First-principles data

crystal & space group & system & method & remark & result & expt. \\
\hline
Ir$_{4}$Sb$_{4}$TeS$_{3}$ & R3 & - & PBEsol & - & effective mass of electrons 0.67 m0 & - \\
wurtzite-stannite Ag$_{2}$ZnSiS$_{4}$ & - & - & r2SCAN & - & largest ω$_{LO}$ among the polar modes 549 cm^-1 & - \\
LiAl$_{3}$As$_{2}$Se$_{2}$ & P-4m2 & - & r2SCAN+rVV10 & - & density 3.61 g cm⁻³; formation energy ΔE$_{cp}$ relative to the most competing phases 14 meV per atom; cohesive energy of the solid 3.96 eV atom⁻¹ & - \\
Cs$_{2}$AgFeBr$_{6}$ & Fm-3m & - & r2SCAN+U+rVV10 & - & energy separation to the next valence band of the same spin 0.66 eV & - \\
Cs$_{2}$GeI$_{2}$Cl$_{4}$ & I4/mmm & - & HSE06 & - & calculated band gap 1.79 eV & - \\
Ag2BiNi2V3O12 & I41/acd & - & r2SCAN+U & - & mean atomic volume 12.1 Å³ per atom & - \\
Hf$_{6}$NiSb$_{2}$ & P-62m & - & r2SCAN & - & spectral reflectance R(λ) at 450 nm 47 %; spectral reflectance R(λ) at 550 nm 49 %; spectral reflectance R(λ) at 633 nm 53 %; spectral reflectance R(λ) at 650 nm 55 % & - \\
tetragonal silver indium selenide & - & -4.5% uniaxial strain along [110] & HSE06 & - & minimum optical phonon frequency ω$_{min}$ at the Γ point (imaginary modes negative) 28.94 cm^-1 & - \\
MgAl2SnO6 & P-3m1 & - & r2SCAN+D3(BJ) & - & mean atomic volume 11.0 Å³ per atom & - \\
FrAgCu$_{2}$Se$_{2}$ & C2/m & +1% biaxial strain in the (010) plane & r2SCAN+D3(BJ) & - & minimum optical phonon frequency ω$_{min}$ at the Γ point (imaginary modes negative) 44.56 cm^-1; mean electronic dielectric constant ε$_{∞}$ 4.926; directionally averaged long-wavelength refractive index 2.220 & - \\
Rb$_{3}$IO$_{4}$ & Imm2 & - & r2SCAN with spin–orbit coupling & - & spin splitting of the valence band 1 meV; linear-in-k valence-band spin-splitting parameter 0.06 eV Å; conduction-band spin splitting 8 meV; linear spin-splitting coefficient of the conduction band 0.13 eV Å & - \\
In$_{2}$Al$_{2}$P$_{3}$As & R3m & -1.5% biaxial strain in the (0001) plane & GFN1-xTB (tight binding) & without LO-TO splitting & maximum zone-center phonon frequency (no LO-TO splitting) 393 cm^-1 & - \\
Na$_{2}$CoGaO$_{4}$ & Pc & - & HSE06 & - & calculated band gap 3.13 eV & - \\
Y$_{2}$NiRhB$_{2}$N$_{2}$ & P-4m2 & - & r2SCAN & - & principal EFG component V$_{zz}$ at the N site -0.70 ×10²¹ V/m²; nitrogen electric field gradient (EFG) asymmetry parameter 0.48; N NQCC (absolute value) 0.347 MHz; frequency of the uppermost N NQR line 0.302 MHz & - \\
TiAgAl & P6$_{3}$/mmc & - & EAM (force field) & doubtful: it relaxed to a cell whose proportions differ from the given one's by over 8% & G$_{H}$ 24.84 GPa; Hill-averaged Young's modulus 68.69 GPa; elastic modulus C$_{11}$ 143.3 GPa; elastic modulus C$_{12}$ 84.20 GPa; elastic modulus C$_{13}$ 59.45 GPa; elastic modulus C$_{33}$ 185.1 GPa & - \\
SnNbS$_{2}$ & P6$_{3}$/mmc & - & r2SCAN & - & rms thermal displacement of Sn atoms parallel to c at 298 K 0.114 Å; root-mean-square displacement of tin perpendicular to the c axis at 298 K 0.154 Å; rms thermal displacement of Nb atoms parallel to c at 298 K 0.069 Å; root-mean-square displacement of niobium perpendicular to the c axis at 298 K 0.068 Å; rms thermal displacement of S atoms parallel to c at 298 K 0.075 Å; root-mean-square displacement of sulfur perpendicular to the c axis at 298 K 0.079 Å & - \\
Al(111) on RuO2(110) (rutile structure) & - & - & r2SCAN+rVV10 & this method failed its lab check & ideal work of separation (W$_{sep}$) 3.30 J/m2; work of adhesion W$_{ad}$ (at most 2γ_metal) 2.06 J/m2; angle of contact 0 degrees & - \\
europium(II) fluoride & Fm-3m & - & HSE06 & - & a 5.859 Å & a = 5.808 Å (fluorite type (C1)) \\
Sc$_{3}$SeS$_{2}$ & Immm & - & r2SCAN & - & density of states at the Fermi level 0.53 per eV per atom & - \\
fergusonite LuNbO4 & C2/c & -1% biaxial strain in the (001) plane & HSE06 & - & minimum optical phonon frequency ω$_{min}$ at the Γ point (imaginary modes negative) 114.7 cm^-1 & - \\
Li$_{3}$Mg$_{2}$WO$_{6}$ & C2/m & - & r2SCAN+U shifted to the HSE06 gap & - & static index of refraction (electronic only) 1.97; high-frequency relative permittivity 3.88; refractive index at a wavelength of 589 nm 1.98; static electronic birefringence 0.114; birefringence at 589 nm 0.431; optical absorption edge at 1 μm⁻¹ (direct transitions only) 1.87 eV & - \\
Ca$_{5}$PdAu$_{4}$ & P4/mmm & - & r2SCAN & - & mean atomic volume 23.1 Å³ per atom & - \\
SrVTeO6 & P312 & - & r2SCAN and HSE06 & - & stiffness matrix element C$_{11}$ 235 GPa; stiffness matrix element C$_{12}$ 122 GPa; stiffness matrix element C$_{13}$ 52.0 GPa; stiffness matrix element C$_{33}$ 111 GPa; stiffness matrix element C$_{44}$ 37.9 GPa; stiffness matrix element C$_{15}$ -20.0 GPa & - \\
KAgPO4 & Pna21 & - & r2SCAN shifted to the HSE06 gap & - & static index of refraction (electronic only) 2.29; high-frequency relative permittivity 5.26; static electronic birefringence 1.079; birefringence at 589 nm 1.904; optical absorption edge at 1 μm⁻¹ (direct transitions only) 1.76 eV & - \\
Lu$_{3}$IrO$_{7}$ & P2$_{1}$/m & - & r2SCAN & - & modulus of rigidity 89.9 GPa; E 229 GPa; ν 0.27; density 10.3 g cm⁻³; B 164 GPa; elastic anisotropy index Aᵁ 0.21 & - \\
BaAgSF & P4/nmm & electrons & HSE06 with spin–orbit coupling & - & max. power factor/τ (T = 300 K) 2.5 ×10¹⁰ W/(m K² s); max. power factor/τ (T = 600 K) 6.7 ×10¹⁰ W/(m K² s); max. power factor/τ (T = 900 K) 11 ×10¹⁰ W/(m K² s) & - \\
Cr$_{4}$OF$_{11}$ & P1 & - & r2SCAN+U & - & average QTAIM atomic volume of Cr 7.4 Å3; average QTAIM atomic volume of O 13.2 Å3; average QTAIM atomic volume of F 12.8 Å3 & - \\
CsLiTlBi & R3m & - & r2SCAN & - & a 4.929 Å; cell parameter along the c axis 21.58 Å & - \\
Y$_{0.767}$Sc$_{0.233}$Si & Cmcm & random solid solution & r2SCAN & - & ΔE$_{mix}$ 20.1 meV per atom; regular-solution interaction parameter 0.224 eV per shared site; density 4.24 g cm⁻³; relative volume deviation from Vegard's law 0.3 % & - \\
MgCd3S4 & P-4m2 & - & HSE06 & - & calculated direct gap E$_{g}$,dir 2.555 eV & - \\
C28H24N2O2S & C2 & - & r2SCAN+rVV10 shifted to the HSE06 gap & - & optical absorption edge at 1 μm⁻¹ (direct transitions only) 4.61 eV; calculated absorption onset relative to the band gap 0.01 eV; optical absorption edge at 10 μm⁻¹ (direct transitions only) 4.73 eV; absorption coefficient at 589 nm from direct transitions 0.00 per μm; ideal solar cell efficiency η (thickness L = 0.5 μm, direct absorption) 0.0 % & - \\
potassium hexahydridoplatinate & Fm-3m & - & r2SCAN & - & energy above hull (E$_{hull}$) 0.0 meV per atom; cohesive energy of the solid 2.86 eV atom⁻¹; density 3.47 g cm⁻³; formation energy per atom including spin-orbit coupling -0.486 eV atom⁻¹ & - \\